First-principles data

GGA-PBE run on lead zirconium titanium oxide (Pb2ZrTiO6) (R3m, rhombohedral) finished: cell volume (hexagonal axes, 30 atoms) = 415.5 Å³
r²SCAN run on NiAgCu3 intermetallic (R3m, rhombohedral) finished: unit cell volume (hexagonal axes) = 187.6 Å³, number of atoms in the cell = 15, volume per atom = 12.50 Å³